{"compound": "TaIrNi4 intermetallic", "space_group": "F-43m", "method": "WC", "electronic DOS in a window of about ±0.4 eV centered on the Fermi energy [states/eV per atom]": 1.093}
{"compound": "U2PtAl3", "space_group": "P63/mmc", "method": "r2SCAN", "N(E_F) [per eV per atom]": 0.90}
{"compound": "thallium sodium silver selenide (TlNaAg2Se2)", "space_group": "P-3m1", "method": "LMBJ", "effective mass of electrons [m_e]": 0.14}
{"compound": "Cu2ZnSnSeS3", "space_group": "P1", "method": "r2SCAN", "Pugh's ratio B/G": 2.40, "longitudinal wave velocity [km s⁻¹]": 4.83, "shear wave velocity [km s⁻¹]": 2.50, "average speed of sound [km s⁻¹]": 2.80, "Debye temp. [K]": 304, "κ_min [W m⁻¹ K⁻¹]": 0.73}
{"compound": "CoNi5Ga2", "space_group": "Pbam", "method": "r2SCAN", "main component V_zz of the EFG tensor at Co [×10²¹ V/m²]": 4.26, "(V_xx − V_yy)/V_zz at the Co site": 0.02, "absolute value of eQV_zz/h at the cobalt nucleus [MHz]": 43.3, "highest pure quadrupole resonance frequency of cobalt [MHz]": 9.27, "main component V_zz of the EFG tensor at Ga [×10²¹ V/m²]": -0.28, "(V_xx − V_yy)/V_zz at the Ga site": 0.32}
{"compound": "strontium calcium copper germanide (SrCa2Cu2Ge2)", "space_group": "R-3m", "method": "r2SCAN", "L*": 78, "a* value": -3, "CIE 1976 b* coordinate": -1, "chroma C*": 3}
{"compound": "Ge1 Rh1 S1", "space_group": "P21/c", "method": "r2SCAN", "r2SCAN λ_ep at a hole doping of 0.05 h⁺/atom": 0.311, "ω_log (r2SCAN, 0.05 holes/atom) [meV]": 19.9, "anisotropic T_c at a doping of 0.05 holes per atom (r2SCAN) [K]": 0.1, "r2SCAN superconducting transition temperature at a doping of 0.05 holes per atom [K]": 0.1}
{"compound": "Sr5Ga2Al3Sn intermetallic", "space_group": "P-6m2", "method": "r2SCAN", "11 component of the elastic stiffness tensor in Voigt notation [GPa]": 75.5, "12 component of the elastic stiffness tensor in Voigt notation [GPa]": 24.3, "13 component of the elastic stiffness tensor in Voigt notation [GPa]": 20.9, "33 component of the elastic stiffness tensor in Voigt notation [GPa]": 78.5, "44 component of the elastic stiffness tensor in Voigt notation [GPa]": 26.8}
{"compound": "NbPd3(112) grown on BaMg2Sb2(0001)", "method": "r2SCAN+rVV10", "closest atomic contact across the interface [Å]": 2.61, "interfacial dipole energy [eV]": 1.73}
{"compound": "La1 Rh6 Sb3 Si1", "space_group": "P-6m2", "method": "r2SCAN", "⟨q_Bader⟩(La) [e]": 1.53, "⟨q_Bader⟩(Rh) [e]": -0.48, "⟨q_Bader⟩(Si) [e]": 0.78, "⟨q_Bader⟩(Sb) [e]": 0.19}
{"compound": "Cu4 S1 Te1", "space_group": "C2221", "method": "r2SCAN+rVV10", "magnetic moment [μB/atom]": 0.00}
{"compound": "cesium iodide (CsI4)", "space_group": "P21/c", "method": "r2SCAN+rVV10", "m*_DOS (electrons) [m_e]": 9.7, "effective DOS N_c (T = 300 K) [per cm³]": 7.6e+20, "ΔE to next CB [eV]": 0.00, "effective mass of holes [m_e]": 2.9, "hole DOS mass m_dh [m_e]": 4.3, "effective valence band density of states (300 K) [per cm³]": 2.2e+20}
{"compound": "F-43m AlP(100) on F-43m ZnS(100), fit 2", "method": "r2SCAN+rVV10", "hole barrier from AlP into ZnS [eV]": 0.13}
{"compound": "LaNiCuZn intermetallic", "space_group": "R3m", "method": "PET-OMat-S (machine-learned potential)", "remark": "without LO-TO splitting", "highest Γ-point phonon frequency [cm⁻¹]": 215}
{"compound": "cadmium mercury zinc telluride (CdHgZn2Te4)", "space_group": "P-4m2", "method": "PBEsol", "bulk modulus B [GPa]": 46}
{"compound": "HoMgIn intermetallic", "space_group": "P-62m", "system": "electrons", "method": "HSE06", "(PF/τ)_max (300 K) [×10¹⁰ W/(m K² s)]": 1.2, "(PF/τ)_max (600 K) [×10¹⁰ W/(m K² s)]": 5.2, "(PF/τ)_max (900 K) [×10¹⁰ W/(m K² s)]": 11}